{"compound": "RaOsF6", "space_group": "R-3m", "method": "r2SCAN", "electrons per atom (filled shells, Os 5d)": 5.4, "band centre from the valence band top (filled shells, Os 5d) [eV]": -4.11, "electrons per atom (filled shells, F 2p)": 5.6, "band centre from the valence band top (filled shells, F 2p) [eV]": -5.71}
{"compound": "BaDy2NiO5", "space_group": "Immm", "method": "r2SCAN+U", "bulk over shear modulus": 1.91, "longitudinal sound speed [km/s]": 5.56, "transverse sound speed [km/s]": 3.09, "mean sound speed [km/s]": 3.44, "Debye temperature [K]": 428, "minimum lattice thermal conductivity [W/(m K)]": 1.1}
{"compound": "Na2BeB2O5", "space_group": "C2/c", "system": "Ce at the Na position", "method": "DD-RSH-CAM", "transition level above valence band (+3/+2) [eV]": 1.61, "transition level below conduction band (+3/+2) [eV]": 8.03, "transition level above valence band (+2/+1) [eV]": 6.79, "transition level below conduction band (+2/+1) [eV]": 2.85, "transition level above valence band (+1/0) [eV]": 7.25, "transition level below conduction band (+1/0) [eV]": 2.39}
{"compound": "barium fluorogermanate (BaGeF6)", "space_group": "R-3m", "method": "r2SCAN", "electronic permittivity by r2SCAN": 2.25}
{"compound": "vanadia (V2O5)", "space_group": "C2/m", "method": "r2SCAN", "strongest infrared line [cm-1]": 497, "strongest infrared line's intensity [km/mol]": 3915, "total infrared intensity [km/mol]": 11973, "highest polar longitudinal frequency [cm-1]": 1108}
{"compound": "Na3Eu(CO3)3", "space_group": "Ama2", "method": "r2SCAN", "electron effective mass [electron masses]": 24.00}
{"compound": "FeAl(BO3)2", "space_group": "R-3", "method": "r2SCAN+U shifted to the HSE06 gap", "refractive index at long wavelengths": 1.87, "electronic permittivity": 3.50, "refractive index at 589 nm": 1.92, "birefringence at long wavelengths": 0.064, "birefringence at 589 nm": 0.066, "Abbe number": 26}
{"compound": "Sr2FeN2", "space_group": "P-1", "method": "r2SCAN", "elastic constant (C44) [GPa]": 29.5, "elastic constant (C55) [GPa]": 32.2, "elastic constant (C66) [GPa]": 31.9, "elastic constant (C14) [GPa]": -6.9, "elastic constant (C15) [GPa]": 0.5, "elastic constant (C16) [GPa]": 1.5}
{"compound": "C15H12N2OS", "space_group": "P-1", "method": "r2SCAN+rVV10", "energy above hull [meV/atom]": 175, "cohesive energy [eV/atom]": 5.22, "density [g/cm³]": 1.49}
{"compound": "VTaMoRu", "space_group": "P4mm", "method": "r2SCAN", "phonon-limited resistivity at 300 K [μΩ cm]": 11.7}
{"compound": "VMn2", "space_group": "C2/m", "method": "PBEsol", "lowest optical phonon at the zone centre (negative if imaginary) [cm⁻¹]": 158.5}
{"compound": "ordered HfZr0.5Ti0.5N", "space_group": "Amm2", "system": "(010)-oriented surface, 3.7 Å slab", "method": "r2SCAN", "mean distance to the nearest neighbour [Å]": 2.134, "distance between the film's outermost nuclei [Å]": 2.827, "shortest distance between two atoms [Å]": 2.084}